{"formula": "monoclinic SnHgAg₂S₂Se₂", "sg": "Cm", "xc": "DFT-PBEsol", "enthalpy of formation [eV/atom]": -0.22}